1. rhombohedral ordered CdTe0.25Se0.75 in R3m: r2SCAN+rVV10 (remark: the crystal is unstable) energy to give off solid Se 1.42 eV per Se atom
2. orthorhombic K2BaIrO5 in Immm: HSE06 hybrid DFT calculated least direct gap 2.02 eV
3. rhombohedral MgBr2 in R-3m: r2SCAN+rVV10 electron density of states mass 0.30 m_e, effective density of conduction states at 300 K 4e+18 per cm³, distance to the next conduction band 1.34 eV, hole mass 1.3 m_e, hole density of states mass 2.5 m_e, effective density of valence states at 300 K 1e+20 per cm³
4. D022 VNi3 in I4/mmm, +3.38% shear strain between [100] and [001]: r2SCAN meta-GGA lowest optical phonon at the zone centre (negative if imaginary) 205.6 cm⁻¹
5. tetragonal Zr5Au4Al in P4/mmm: r2SCAN meta-GGA resistivity times mean free path along worst axis 21.6 ×10⁻¹⁶ Ω m²
6. tetragonal CsRbGeBr4 in I4mm, +2% biaxial strain in the (110) plane: r2SCAN meta-GGA energy relative to the unstrained cell 2.731 meV/atom, mean in-plane stress, positive in tension 0.557 GPa
7. Ga2O3 in Ia-3: DFT (PBEsol) (remark: without LO-TO splitting) top optical phonon 695 cm⁻¹ [experiment: Ga2O3 (β, C2/m): highest zone-centre phonon = 763 cm⁻¹ (298 K, Ag(10), highest Raman-active mode)]
8. tetragonal Ba3IrO7 in P4/mbm, (001)-oriented surface, a half-occupied layer of Ba2O termination above 2 O: r2SCAN meta-GGA outer atoms move out from slab middle (Ba) -0.26 Å, outer atoms move out from slab middle (O) -0.47 Å
9. Mg2Zr2Pd3 in R3m: r2SCAN meta-GGA wavelength (dip in reflectance) 420 nm, reflectance (dip in reflectance) 39 %
10. hexagonal Hf2InN in P63/mmc, +2% biaxial strain in the (11-20) plane: HSE06 hybrid DFT calculated band gap 0.00 eV
11. hexagonal SmMgGa in P-62m: r2SCAN meta-GGA bulk modulus 62 GPa
12. SiBiP in P3m1: r2SCAN+rVV10 unscreened plasma energy of free electrons 5.52 eV, least unscreened plasma energy over polarisations 0.38 eV, lowest plasmon 16.53 eV, interband onset 1.28 eV, sunlight absorbed by an opaque piece 49 %, daylight through a 10 nm film 51 %
13. B2 FeRh in Pm-3m, (110)-oriented surface, FeRh termination above FeRh: r2SCAN meta-GGA tensile surface stress averaged over directions 2.8 N/m
14. cubic Pa6NCl15 in Im-3m: r2SCAN+rVV10 mean electron mass 4.90 electron masses
15. V5Mo2Ir in I4/mmm: r2SCAN meta-GGA energy of formation -0.33 eV per atom
16. NbMo in Pm-3m, Hf substituting for Nb, 12.5% Hf: DFT (PBEsol) density of states within about 0.4 eV of the Fermi level 0.789 states/eV per atom